| Crystal | Space group | Theory | Result |
|---|---|---|---|
| LaYIn2 | Fm-3m | r2SCAN | partial DOS of La 5d states at E_F per eV and La atom 0.56; partial DOS of La 4f states at E_F per eV and La atom 0.092; partial DOS of Y 4d states at E_F per eV and Y atom 0.61; partial DOS of In 5s states at E_F per eV and In atom 0.050; partial DOS of In 5p states at E_F per eV and In atom 0.22 |
| Zr6FeAl2H10 | P-62c | r2SCAN | partial DOS of Zr 4d states at E_F per eV and Zr atom 0.66; partial DOS of Fe 3d states at E_F per eV and Fe atom 0.63; partial DOS of Al 3p states at E_F per eV and Al atom 0.14; partial DOS of H 1s states at E_F per eV and H atom 0.012 |
| CaNi2Ge | Pmmn | r2SCAN | partial DOS of Ca 3d states at E_F per eV and Ca atom 0.16; partial DOS of Ni 3d states at E_F per eV and Ni atom 0.46; partial DOS of Ge 4s states at E_F per eV and Ge atom 0.024; partial DOS of Ge 4p states at E_F per eV and Ge atom 0.36 |
| Hf2FeGa | P4/mmm | r2SCAN | partial DOS of Hf 5d states at E_F per eV and Hf atom 0.51; partial DOS of Fe 3d states at E_F per eV and Fe atom 0.37; partial DOS of Ga 4s states at E_F per eV and Ga atom 0.019; partial DOS of Ga 4p states at E_F per eV and Ga atom 0.16 |